formula & symmetry & expt. & method & result \\
\hline
Ag2Ba3Mg & P4/mmm, No. 123 & - & r²SCAN & Drude plasma energy ħΩ_p 3.63 eV; Fermi velocity vF (rms) 4.54 ×10⁵ m/s; ρλ 18.4 ×10⁻¹⁶ Ω m²; lowest plasma frequency ωp 3.56 eV; largest intraband plasma frequency 3.77 eV; figure of merit ρλ along the optimal transport axis 17.9 ×10⁻¹⁶ Ω m² \\
hcp Cu & P63/mmc & Cu (Fm-3m): plasma energy = 8.76 eV (Drude fit to optical data) & r²SCAN & Drude plasma energy ħΩ_p 8.99 eV; Fermi velocity vF (rms) 10.6 ×10⁵ m/s; ρλ 6.60 ×10⁻¹⁶ Ω m²; lowest plasma frequency ωp 8.86 eV; largest intraband plasma frequency 9.23 eV; figure of merit ρλ along the optimal transport axis 6.57 ×10⁻¹⁶ Ω m² \\
Bi3In & C222, No. 21 & - & r²SCAN+rVV10 & Drude plasma energy ħΩ_p 7.28 eV; Fermi velocity vF (rms) 11.2 ×10⁵ m/s; ρλ 11.1 ×10⁻¹⁶ Ω m²; lowest plasma frequency ωp 7.01 eV; largest intraband plasma frequency 7.57 eV; figure of merit ρλ along the optimal transport axis 10.7 ×10⁻¹⁶ Ω m² \\
Al6Cu6Li & Immm, No. 71 & - & r²SCAN & Drude plasma energy ħΩ_p 5.07 eV; Fermi velocity vF (rms) 6.34 ×10⁵ m/s; ρλ 13.1 ×10⁻¹⁶ Ω m²; lowest plasma frequency ωp 4.80 eV; largest intraband plasma frequency 5.57 eV; figure of merit ρλ along the optimal transport axis 11.7 ×10⁻¹⁶ Ω m² \\
ScRhIrGa & Pmmm & - & r²SCAN & Drude plasma energy ħΩ_p 3.14 eV; Fermi velocity vF (rms) 6.82 ×10⁵ m/s; ρλ 35.3 ×10⁻¹⁶ Ω m²; lowest plasma frequency ωp 2.74 eV; largest intraband plasma frequency 3.81 eV; figure of merit ρλ along the optimal transport axis 24.3 ×10⁻¹⁶ Ω m² \\
In4PdPt2 & R-3m, No. 166 & - & r²SCAN & Drude plasma energy ħΩ_p 6.04 eV; Fermi velocity vF (rms) 8.22 ×10⁵ m/s; ρλ 11.7 ×10⁻¹⁶ Ω m²; lowest plasma frequency ωp 5.28 eV; largest intraband plasma frequency 6.39 eV; figure of merit ρλ along the optimal transport axis 11.0 ×10⁻¹⁶ Ω m² \\
Au11CuLa & C2/m, No. 12 & - & r²SCAN & Drude plasma energy ħΩ_p 4.51 eV; Fermi velocity vF (rms) 7.20 ×10⁵ m/s; ρλ 18.4 ×10⁻¹⁶ Ω m²; lowest plasma frequency ωp 3.84 eV; largest intraband plasma frequency 5.03 eV; figure of merit ρλ along the optimal transport axis 15.6 ×10⁻¹⁶ Ω m² \\
BiPd2Sc & Fm-3m, No. 225 & - & r²SCAN & Drude plasma energy ħΩ_p 3.43 eV; Fermi velocity vF (rms) 5.11 ×10⁵ m/s; ρλ 23.6 ×10⁻¹⁶ Ω m² \\
Zr3AuC2 & P63/mmc & - & r²SCAN & Drude plasma energy ħΩ_p 3.48 eV; Fermi velocity vF (rms) 3.84 ×10⁵ m/s; ρλ 17.9 ×10⁻¹⁶ Ω m²; lowest plasma frequency ωp 2.37 eV; largest intraband plasma frequency 3.92 eV; figure of merit ρλ along the optimal transport axis 14.9 ×10⁻¹⁶ Ω m² \\
AlVZr2 & P4/mmm, No. 123 & - & r²SCAN & Drude plasma energy ħΩ_p 3.23 eV; Fermi velocity vF (rms) 3.59 ×10⁵ m/s; ρλ 18.7 ×10⁻¹⁶ Ω m²; lowest plasma frequency ωp 2.59 eV; largest intraband plasma frequency 3.51 eV; figure of merit ρλ along the optimal transport axis 16.0 ×10⁻¹⁶ Ω m² \\
Ni4P4Ta5 & I4/m, No. 87 & - & r²SCAN & Drude plasma energy ħΩ_p 2.47 eV; Fermi velocity vF (rms) 2.97 ×10⁵ m/s; ρλ 25.0 ×10⁻¹⁶ Ω m²; lowest plasma frequency ωp 2.37 eV; largest intraband plasma frequency 2.67 eV; figure of merit ρλ along the optimal transport axis 21.8 ×10⁻¹⁶ Ω m² \\
Sc2InC & P63/mmc & - & r²SCAN & Drude plasma energy ħΩ_p 4.03 eV; Fermi velocity vF (rms) 6.59 ×10⁵ m/s; ρλ 25.8 ×10⁻¹⁶ Ω m²; lowest plasma frequency ωp 0.62 eV; largest intraband plasma frequency 4.92 eV; figure of merit ρλ along the optimal transport axis 17.5 ×10⁻¹⁶ Ω m² \\
CuN2Ti4 & Cmcm, No. 63 & - & r²SCAN & Drude plasma energy ħΩ_p 3.01 eV; Fermi velocity vF (rms) 2.93 ×10⁵ m/s; ρλ 16.6 ×10⁻¹⁶ Ω m²; lowest plasma frequency ωp 2.56 eV; largest intraband plasma frequency 3.69 eV; figure of merit ρλ along the optimal transport axis 11.5 ×10⁻¹⁶ Ω m² \\
Ti3MoSn2 & Cmmm & - & r²SCAN & Drude plasma energy ħΩ_p 2.56 eV; Fermi velocity vF (rms) 2.93 ×10⁵ m/s; ρλ 23.7 ×10⁻¹⁶ Ω m²; lowest plasma frequency ωp 2.34 eV; largest intraband plasma frequency 2.91 eV; figure of merit ρλ along the optimal transport axis 19.7 ×10⁻¹⁶ Ω m² \\
AmLi3S3 & R-3, No. 148 & - & r²SCAN & Drude plasma energy ħΩ_p 0.68 eV; Fermi velocity vF (rms) 1.40 ×10⁵ m/s; ρλ 161 ×10⁻¹⁶ Ω m²; lowest plasma frequency ωp 0.67 eV; largest intraband plasma frequency 0.71 eV; figure of merit ρλ along the optimal transport axis 147 ×10⁻¹⁶ Ω m² \\
YUC2 & R-3m & - & r²SCAN & Drude plasma energy ħΩ_p 1.27 eV; Fermi velocity vF (rms) 1.65 ×10⁵ m/s; ρλ 68.9 ×10⁻¹⁶ Ω m²; lowest plasma frequency ωp 1.24 eV; largest intraband plasma frequency 1.32 eV; figure of merit ρλ along the optimal transport axis 65.2 ×10⁻¹⁶ Ω m² \\
NiSi2Tb & Cmcm, No. 63 & - & r²SCAN & Drude plasma energy ħΩ_p 4.75 eV; Fermi velocity vF (rms) 6.26 ×10⁵ m/s; ρλ 14.6 ×10⁻¹⁶ Ω m²; lowest plasma frequency ωp 3.84 eV; largest intraband plasma frequency 5.19 eV; figure of merit ρλ along the optimal transport axis 12.5 ×10⁻¹⁶ Ω m² \\
Rb3NaCa2F9 & P-3m1 & - & r²SCAN & Drude plasma energy ħΩ_p 0.78 eV; Fermi velocity vF (rms) 0.66 ×10⁵ m/s; ρλ 56.9 ×10⁻¹⁶ Ω m²; lowest plasma frequency ωp 0.49 eV; largest intraband plasma frequency 0.89 eV; figure of merit ρλ along the optimal transport axis 44.9 ×10⁻¹⁶ Ω m² \\
Ag3Ca3In8 & Immm, No. 71 & - & r²SCAN & Drude plasma energy ħΩ_p 4.03 eV; Fermi velocity vF (rms) 7.97 ×10⁵ m/s; ρλ 25.1 ×10⁻¹⁶ Ω m²; lowest plasma frequency ωp 3.48 eV; largest intraband plasma frequency 4.29 eV; figure of merit ρλ along the optimal transport axis 21.5 ×10⁻¹⁶ Ω m² \\
NiPt3Cu12 & P4/mmm & - & r²SCAN & Drude plasma energy ħΩ_p 6.01 eV; Fermi velocity vF (rms) 6.36 ×10⁵ m/s; ρλ 9.57 ×10⁻¹⁶ Ω m²; lowest plasma frequency ωp 5.91 eV; largest intraband plasma frequency 6.07 eV; figure of merit ρλ along the optimal transport axis 9.48 ×10⁻¹⁶ Ω m² \\
Fe8Hf3V & R3m, No. 160 & - & r²SCAN & Drude plasma energy ħΩ_p 3.28 eV; Fermi velocity vF (rms) 2.97 ×10⁵ m/s; ρλ 16.0 ×10⁻¹⁶ Ω m²; lowest plasma frequency ωp 3.10 eV; largest intraband plasma frequency 3.36 eV; figure of merit ρλ along the optimal transport axis 14.6 ×10⁻¹⁶ Ω m² \\
AlAu2Pd & Fmmm, No. 69 & - & r²SCAN & Drude plasma energy ħΩ_p 5.53 eV; Fermi velocity vF (rms) 8.03 ×10⁵ m/s; ρλ 13.7 ×10⁻¹⁶ Ω m²; lowest plasma frequency ωp 4.91 eV; largest intraband plasma frequency 6.43 eV; figure of merit ρλ along the optimal transport axis 11.0 ×10⁻¹⁶ Ω m² \\
MgCu3Ga3 & R-3 & - & r²SCAN & Drude plasma energy ħΩ_p 5.51 eV; Fermi velocity vF (rms) 9.11 ×10⁵ m/s; ρλ 15.8 ×10⁻¹⁶ Ω m²; lowest plasma frequency ωp 5.18 eV; largest intraband plasma frequency 6.11 eV; figure of merit ρλ along the optimal transport axis 12.7 ×10⁻¹⁶ Ω m² \\
Ca4InSi3 & Pmm2 & - & r²SCAN & Drude plasma energy ħΩ_p 2.45 eV; Fermi velocity vF (rms) 5.75 ×10⁵ m/s; ρλ 48.5 ×10⁻¹⁶ Ω m²; lowest plasma frequency ωp 0.58 eV; largest intraband plasma frequency 3.42 eV; figure of merit ρλ along the optimal transport axis 23.9 ×10⁻¹⁶ Ω m² \\
Au3Ga4Si2Sr2 & Cmmm, No. 65 & - & r²SCAN & Drude plasma energy ħΩ_p 5.07 eV; Fermi velocity vF (rms) 7.98 ×10⁵ m/s; ρλ 15.9 ×10⁻¹⁶ Ω m²; lowest plasma frequency ωp 3.27 eV; largest intraband plasma frequency 6.00 eV; figure of merit ρλ along the optimal transport axis 11.6 ×10⁻¹⁶ Ω m² \\
Ba3OZn & Pm-3m, No. 221 & - & r²SCAN+rVV10 & Drude plasma energy ħΩ_p 1.85 eV; Fermi velocity vF (rms) 2.94 ×10⁵ m/s; ρλ 46.4 ×10⁻¹⁶ Ω m² \\
HfSb4Y3 & P2/c, No. 13 & - & r²SCAN+rVV10 & Drude plasma energy ħΩ_p 3.60 eV; Fermi velocity vF (rms) 7.28 ×10⁵ m/s; ρλ 27.9 ×10⁻¹⁶ Ω m²; lowest plasma frequency ωp 3.52 eV; largest intraband plasma frequency 3.70 eV; figure of merit ρλ along the optimal transport axis 26.8 ×10⁻¹⁶ Ω m² \\
Co7Cu2Zr3 & R-3m, No. 166 & - & r²SCAN & Drude plasma energy ħΩ_p 2.91 eV; Fermi velocity vF (rms) 2.76 ×10⁵ m/s; ρλ 17.1 ×10⁻¹⁶ Ω m²; lowest plasma frequency ωp 2.40 eV; largest intraband plasma frequency 3.13 eV; figure of merit ρλ along the optimal transport axis 15.1 ×10⁻¹⁶ Ω m² \\
Al2Ba3Ga4 & C2/m, No. 12 & - & r²SCAN & Drude plasma energy ħΩ_p 2.70 eV; Fermi velocity vF (rms) 4.10 ×10⁵ m/s; ρλ 30.4 ×10⁻¹⁶ Ω m²; lowest plasma frequency ωp 1.64 eV; largest intraband plasma frequency 3.57 eV; figure of merit ρλ along the optimal transport axis 17.7 ×10⁻¹⁶ Ω m² \\
Br8RbTi2 & P-1, No. 2 & - & r²SCAN+U+rVV10 & Drude plasma energy ħΩ_p 0.28 eV; Fermi velocity vF (rms) 0.30 ×10⁵ m/s; ρλ 201 ×10⁻¹⁶ Ω m²; lowest plasma frequency ωp 0.22 eV; largest intraband plasma frequency 0.35 eV; figure of merit ρλ along the optimal transport axis 135 ×10⁻¹⁶ Ω m² \\
Ag4Au2In & C2/m, No. 12 & - & r²SCAN & Drude plasma energy ħΩ_p 7.16 eV; Fermi velocity vF (rms) 11.4 ×10⁵ m/s; ρλ 11.4 ×10⁻¹⁶ Ω m²; lowest plasma frequency ωp 5.48 eV; largest intraband plasma frequency 8.16 eV; figure of merit ρλ along the optimal transport axis 9.02 ×10⁻¹⁶ Ω m² \\
CInV2 & R-3m, No. 166 & - & r²SCAN & Drude plasma energy ħΩ_p 3.05 eV; Fermi velocity vF (rms) 2.93 ×10⁵ m/s; ρλ 16.7 ×10⁻¹⁶ Ω m²; lowest plasma frequency ωp 2.94 eV; largest intraband plasma frequency 3.10 eV; figure of merit ρλ along the optimal transport axis 16.3 ×10⁻¹⁶ Ω m² \\